At the r2SCAN level, scandium hafnium nitride (ScHf6N) [C2/c, monoclinic] shows a scandium 3d density of states at the Fermi energy per eV per scandium atom of 0.65, a hafnium 5d density of states at the Fermi energy per eV per hafnium atom of 0.69 and a nitrogen 2p density of states at the Fermi energy per eV per nitrogen atom of 0.064.

According to r2SCAN, bismuth osmium oxide (Bi5Os2O12) [C2/m, monoclinic] has a conduction-band effective mass at 3° from the a axis of 7.1 m_0, a me*[010] of 15 m_0 and an electron effective mass me* at 3° from the (001) normal of 32 m_0.